{"compound": "La4SnAs2Se", "space_group": "P2/m", "method": "r²SCAN+rVV10", "zz component of the Sn electric-field-gradient tensor in its principal axis system [×10²¹ V/m²]": 6.62, "Sn quadrupolar asymmetry parameter ηQ": 0.19, "zz component of the Se electric-field-gradient tensor in its principal axis system [×10²¹ V/m²]": -2.52, "Se quadrupolar asymmetry parameter ηQ": 0.24}
{"compound": "Ac6AsP5", "space_group": "C2/m", "method": "r²SCAN+rVV10", "zz component of the As electric-field-gradient tensor in its principal axis system [×10²¹ V/m²]": 0.076, "As quadrupolar asymmetry parameter ηQ": 0.18, "magnitude of CQ(As) [MHz]": 0.571, "maximum arsenic nuclear quadrupole resonance (NQR) frequency [MHz]": 0.287}
{"compound": "Ba2Cu3CmO6", "space_group": "P4/mmm", "method": "r²SCAN+U", "zz component of the Ba electric-field-gradient tensor in its principal axis system [×10²¹ V/m²]": 14.1, "Ba quadrupolar asymmetry parameter ηQ": 0.00, "magnitude of CQ(Ba) [MHz]": 80.2, "maximum barium nuclear quadrupole resonance (NQR) frequency [MHz]": 40.1}
{"compound": "CrSi2-type vanadium digermanide", "method": "DFT-r2SCAN", "zz component of the V electric-field-gradient tensor in its principal axis system [×10²¹ V/m²]": -1.10, "V quadrupolar asymmetry parameter ηQ": 0.70, "magnitude of CQ(V) [MHz]": 1.38, "maximum vanadium nuclear quadrupole resonance (NQR) frequency [MHz]": 0.280, "zz component of the Ge electric-field-gradient tensor in its principal axis system [×10²¹ V/m²]": -6.92, "Ge quadrupolar asymmetry parameter ηQ": 0.60}
{"compound": "RbLuHgTe3", "space_group": "Cmcm", "method": "r²SCAN+rVV10", "zz component of the Rb electric-field-gradient tensor in its principal axis system [×10²¹ V/m²]": 0.82, "Rb quadrupolar asymmetry parameter ηQ": 0.47, "magnitude of CQ(Rb) [MHz]": 2.64, "maximum rubidium nuclear quadrupole resonance (NQR) frequency [MHz]": 1.37, "zz component of the Lu electric-field-gradient tensor in its principal axis system [×10²¹ V/m²]": 11.3, "Lu quadrupolar asymmetry parameter ηQ": 0.23}
{"compound": "Pd2AgGa2", "space_group": "P4/mbm", "method": "DFT-r2SCAN", "zz component of the Pd electric-field-gradient tensor in its principal axis system [×10²¹ V/m²]": -4.61, "Pd quadrupolar asymmetry parameter ηQ": 0.12, "magnitude of CQ(Pd) [MHz]": 73.6, "maximum palladium nuclear quadrupole resonance (NQR) frequency [MHz]": 22.0, "zz component of the Ag electric-field-gradient tensor in its principal axis system [×10²¹ V/m²]": 1.43, "Ag quadrupolar asymmetry parameter ηQ": 0.00}
{"compound": "NbV2Al", "space_group": "P4/mmm", "method": "DFT-r2SCAN", "zz component of the Nb electric-field-gradient tensor in its principal axis system [×10²¹ V/m²]": -5.73, "Nb quadrupolar asymmetry parameter ηQ": 0.00, "magnitude of CQ(Nb) [MHz]": 44.3, "maximum niobium nuclear quadrupole resonance (NQR) frequency [MHz]": 7.39, "zz component of the V electric-field-gradient tensor in its principal axis system [×10²¹ V/m²]": 2.78, "V quadrupolar asymmetry parameter ηQ": 0.59}
{"compound": "Y2Pt3ZnGe4", "space_group": "P-4m2", "method": "DFT-r2SCAN", "zz component of the Y electric-field-gradient tensor in its principal axis system [×10²¹ V/m²]": 4.28, "Y quadrupolar asymmetry parameter ηQ": 0.08, "zz component of the Zn electric-field-gradient tensor in its principal axis system [×10²¹ V/m²]": -2.12, "Zn quadrupolar asymmetry parameter ηQ": 0.00, "magnitude of CQ(Zn) [MHz]": 6.25, "maximum zinc nuclear quadrupole resonance (NQR) frequency [MHz]": 1.87}